First-principles data

Formula, Symmetry, Case, Theory, Result
LuYF6, Fm-3m, -, DFT-r2SCAN, cell volume per atom 20.0 Å³ per atom
CsPd5As3, "Cmcm, orthorhombic", -, DFT-r2SCAN, formation energy per atom -0.46 eV per atom
Ca3Zn2, "P4/mbm, tetragonal", -, DFT-r2SCAN, magnetization M 0.00 μ_B/atom
Ca2CuH3, Immm, -, DFT-r2SCAN, formation energy per atom -0.37 eV per atom
NbTaMo2, "Cmmm, orthorhombic", -, DFT-PBEsol, lowest zone-center optical phonon frequency (negative if imaginary) 92.75 cm⁻¹; electron-phonon mass enhancement parameter λ 0.305; electron mean free path at 300 K 13.64 nm
BaPt2Bi2, "I4/mmm, tetragonal", "wavelength: 633, thickness: 10", DFT-PBEsol, "lowest plasma energy Ep over electric-field directions 3.47 eV; principal plasma energy ratio ħω_p,mid/ħω_p,max 1; reflectance at 633 nm 60 %; −Re(ε)/Im(ε) at a wavelength of 633 nm 0.12; color coordinate L* 79; red–green coordinate a* 1"
Fe5Pd3B, "P-62m, hexagonal", "double counting: fixed, kelvin: 600", PBEsol+DMFT at 600 K with a fixed double counting, "percentage of magnetic-ion-derived states at the poorer edge of the DMFT gap Eg, reported as 0 if Eg is zero or set by a wide band 0.0 %; mean long-time local moment on iron in dynamical mean-field theory 2.2 μB"
wurtzite AlSb, P63mc, -, r²SCAN+rVV10, magnetization M 0.00 μ_B/atom
Ti2TaC3, "P63/mmc, hexagonal", -, DFT-r2SCAN, density 8.28 g/cm³; formation energy with respect to competing phases 82 meV per atom; crystal binding energy relative to isolated atoms 7.56 eV per atom; total DOS at the Fermi energy 0.38 per eV per atom
LaPuZn2, "P4/mmm, tetragonal", -, DFT-r2SCAN, density 8.69 g/cm³; crystal binding energy relative to isolated atoms 2.81 eV per atom; total DOS at the Fermi energy 0.882 per eV per atom
BaSrNBr, R3m, -, DFT-PBEsol, calculated bandgap energy 1.49 eV
AgHgGaSe3, "Cc, monoclinic", -, r²SCAN+rVV10, calculated bandgap energy 0.42 eV